First-principles data

Task: estimate the r2SCAN+rVV10 shifted to the HSE06 gap result for C6H10O5 (C2).
Answer: refractive index at 589 nm (along b) 1.57, refractive index at 589 nm (at 16° from a) 1.58 and refractive index at 589 nm (at 19° from c) 1.65

Q: What does r2SCAN shifted to the HSE06 gap give for orthorhombic NaCaTaO<sub>4</sub> (#63)?
A: The refractive index at 589 nm (along a) is 1.76, the refractive index at 589 nm (along b) is 1.81 and the refractive index at 589 nm (along c) is 1.79.

Task: estimate the r2SCAN shifted to the HSE06 gap result for Nb4Ni5Sn5 (I-4).
Answer: refractive index at 589 nm (across c) 4.96 and refractive index at 589 nm (along c) 4.06

Q: What does r2SCAN shifted to the HSE06 gap give for monoclinic LiYSiO<sub>4</sub> (#14)?
A: The refractive index at 589 nm (along b) is 1.71, the refractive index at 589 nm (at 6° from c) is 1.71 and the refractive index at 589 nm (nearly perpendicular to the bc plane) is 1.73.

Task: estimate the r2SCAN+U+rVV10 shifted to the HSE06 gap result for monoclinic Fe<sub>2</sub>OsBr<sub>8</sub> (#12).
Answer: refractive index at 589 nm (along b) 2.33, refractive index at 589 nm (nearly perpendicular to the ab plane) 2.66 and refractive index at 589 nm (at 8° from a) 2.88

Task: estimate the PBEsol result for orthorhombic AuCu<sub>3</sub> (#25) (remark: doubtful: two programs disagree under PBEsol).
Answer: refractive index at 589 nm 1.657 and refractive index at 193 nm 1.249

Task: estimate the r2SCAN shifted to the HSE06 gap with spin–orbit coupling result for tetragonal FrRb<sub>4</sub>Au<sub>5</sub> (#123).
Answer: refractive index at 589 nm (across c) 3.22 and refractive index at 589 nm (along c) 3.23

Task: estimate the r2SCAN+rVV10 shifted to the HSE06 gap result for Cm(NO3)(OH)2 (P21).
Answer: refractive index at 589 nm (perpendicular to the bc plane) 1.75, refractive index at 589 nm (along b) 1.82 and refractive index at 589 nm (along c) 1.90

Task: estimate the r2SCAN+rVV10 shifted to the HSE06 gap result for CsAgNpSe3 (Cmcm).
Answer: refractive index at 589 nm (along a) 2.98, refractive index at 589 nm (along b) 2.56 and refractive index at 589 nm (along c) 3.89

Q: What does r2SCAN+rVV10 shifted to the HSE06 gap give for triclinic AgTcCl<sub>4</sub> (#2)?
A: The refractive index at 589 nm (at 30° from b) is 2.38, the refractive index at 589 nm (at 62° from b) is 2.46 and the refractive index at 589 nm (at 16° from a) is 2.55.

Q: What does r2SCAN+U shifted to the HSE06 gap give for orthorhombic Ca<sub>2</sub>MnO<sub>3</sub> (#71)?
A: The refractive index at 589 nm (along a) is 1.94, the refractive index at 589 nm (along b) is 1.95 and the refractive index at 589 nm (along c) is 1.93.

Task: estimate the r2SCAN+rVV10 shifted to the HSE06 gap result for orthorhombic BaAg<sub>2</sub>SnSe<sub>4</sub> (#23).
Answer: refractive index at 589 nm (along a) 3.11, refractive index at 589 nm (along b) 3.11 and refractive index at 589 nm (along c) 2.79

Q: What does r2SCAN shifted to the HSE06 gap give for RbTiNbO5 (Pnma)?
A: The refractive index at 589 nm (along a) is 2.13, the refractive index at 589 nm (along b) is 2.03 and the refractive index at 589 nm (along c) is 2.04.

Task: estimate the r2SCAN shifted to the HSE06 gap result for monoclinic Ba2CuTeO6 (C2/m, no. 12).
Answer: refractive index at 589 nm (nearly perpendicular to the bc plane) 1.96, refractive index at 589 nm (at 15° from b) 2.01 and refractive index at 589 nm (at 16° from c) 2.03

Task: estimate the r2SCAN shifted to the HSE06 gap result for monoclinic LiTi(CO<sub>3</sub>)(PO<sub>4</sub>) (#4).
Answer: refractive index at 589 nm (at 6° from a) 1.69, refractive index at 589 nm (along b) 1.70 and refractive index at 589 nm (nearly perpendicular to the ab plane) 1.74

Task: estimate the r2SCAN shifted to the HSE06 gap result for tetragonal KLiMgS<sub>2</sub> (#119).
Answer: refractive index at 589 nm (across c) 1.97 and refractive index at 589 nm (along c) 1.96